Computed values

[DFT-r2SCAN] CdZnPdF6 (P-31c): effective mass of holes in the a–b plane = 14 mₑ
[DFT-r2SCAN] RbH3Cl4 (R-3c): effective mass of holes in the a–b plane = 24 mₑ, hole mass parallel to the c-axis = 6.1 mₑ
[DFT-r2SCAN] K₆AmO₆ (R3̄): effective mass of holes in the a–b plane = 11 mₑ, hole mass parallel to the c-axis = 23 mₑ
[DFT-r2SCAN] Na₂MgGeS₄ (I4̄): effective mass of holes in the a–b plane = 2.6 mₑ, hole mass parallel to the c-axis = 1.4 mₑ
[DFT-r2SCAN] BaCdPF (P4/nmm): effective mass of holes in the a–b plane = 0.42 mₑ
[r2SCAN+rVV10] Rb₂TlCd₂Br₇ (I4/mmm): effective mass of holes in the a–b plane = 2.2 mₑ, hole mass parallel to the c-axis = 15 mₑ
[r2SCAN+rVV10] C₈H₁₃NO₇ (P1̄): hole effective mass along [100] = 2.9 mₑ
[r2SCAN+U+rVV10] Fe₂SnBr₈ (C2/m): hole effective mass at 18° from the a axis = 1.1 mₑ, m_h at 18° to the (001) plane normal = 4.5 mₑ, hole eff. mass (b direction) = 5.3 mₑ